crystal & space group & functional & conventional cell volume (16 atoms) [Å³] & volume per atom [Å³] \\
\hline
InGaSbAlAs$_{4}$ & I-4, tetragonal & r2SCAN meta-GGA & 431.2 & 26.95 \\